{"formula": "RhMn2Te6", "sg": "P-31m", "xc": "r2SCAN+rVV10", "bulk modulus B0 [GPa]": 40}
{"formula": "Mn2SeS", "sg": "Pmma", "xc": "r2SCAN", "bulk modulus B0 [GPa]": 17}
{"formula": "Be8SiB4", "sg": "R3m", "xc": "r2SCAN", "bulk modulus B0 [GPa]": 159}
{"formula": "Sr2NdCu2NbO8", "sg": "I4/mcm", "xc": "r2SCAN", "bulk modulus B0 [GPa]": 144}